DFT results

Compound & Space group & Method & Result \\
\hline
spinel cadmium aluminum selenide & - & r2SCAN+rVV10 & unit cell volume (56 atoms) 1269 Å³; volume per atom 22.66 Å³ \\
CuZn2AlTe4 & I-42m & r2SCAN meta-GGA & volume of the conventional unit cell 447.5 Å³; number of atoms in the cell 16; volume per atom 27.97 Å³ \\
RbInP2O7 (rubidium indium diphosphate) & P21/c & r2SCAN meta-GGA & conventional cell volume (44 atoms) 650.8 Å³ \\
alpha-tin(II) sulfide & - & rev-vdW-DF2 & unit cell volume 196.8 Å³; number of formula units Z 4 \\
Ge9Sn & R3m & DFT (PBE) & cell volume V (hexagonal axes) 759.5 Å³; number of formula units Z 3; volume per atom 25.32 Å³ \\
Zn4SO3 & P-43m & DFT (PBE) & volume of the unit cell (8 atoms) 112.1 Å³ \\
alpha-ditantalum carbide & - & HISS & conventional cell volume (3 atoms) 40.86 Å³; volume per atom 13.62 Å³ \\
C40 chromium disilicide & P6222 & r2SCAN meta-GGA & unit cell volume 104.2 Å³; number of atoms in the cell 9 \\
SrTlB2O6 & R-3 & DFT-LDA & unit cell volume (hexagonal axes) 375.4 Å³; number of formula units Z 3 \\
LiNi2Cu3 & Pmma & r2SCAN+rVV10 & cell volume 133.2 Å³; number of atoms in the cell 12; volume per atom 11.10 Å³ \\
rock-salt YAs & Fm-3m & r2SCAN meta-GGA & cell volume V 197.6 Å³; number of formula units Z 4 \\
Ba2Ca(O2)3 & C2/m & r2SCAN+rVV10 & conventional cell volume 266.2 Å³; number of formula units Z 2 \\
B20 PtAl & - & DFT-LDA & cell volume V 112.9 Å³; number of formula units Z 4 \\
C7H3ClN2O2 & P-1 & rVV10 & volume of the unit cell (30 atoms) 362.3 Å³; volume per atom 12.08 Å³ \\
Ta2WCB2 & Amm2 & DFT (PBEsol) & volume of the unit cell 140.2 Å³; number of atoms in the cell 12 \\
Y4SiGeTe2 & P2/m & r2SCAN meta-GGA & volume of the conventional unit cell 221.3 Å³; number of atoms in the cell 8; volume per atom 27.67 Å³ \\
Ba2ZrSnO6 & P4/mmm & DFT (PBE) & conventional cell volume 149.2 Å³; number of atoms in the cell 10; volume per atom 14.92 Å³ \\
InGa4PSb4 & I-4 & r2SCAN meta-GGA & unit cell volume 558.5 Å³; number of formula units Z 2 \\
TaWMoSi6 & Fmm2 & r2SCAN meta-GGA & unit-cell volume 495.6 Å³; number of formula units Z 4 \\
ordered Si0.5Ge0.5 & Pmma & r2SCAN meta-GGA & cell volume (4 atoms) 85.43 Å³; volume per atom 21.36 Å³ \\
wurtzite AlN & P63mc & MS2 & unit cell volume 41.84 Å³; number of formula units Z 2 \\
YZrF6 & Fm-3m & vdW-DF-cx & cell volume V (32 atoms) 625.4 Å³ \\
Zr2GeSi3 & C2 & SevenNet-0 (machine-learned potential) & unit-cell volume 204.0 Å³; number of formula units Z 2 \\
ordered InCl0.5I0.5 & Amm2 & rev-vdW-DF2 & cell volume (8 atoms) 269.7 Å³ \\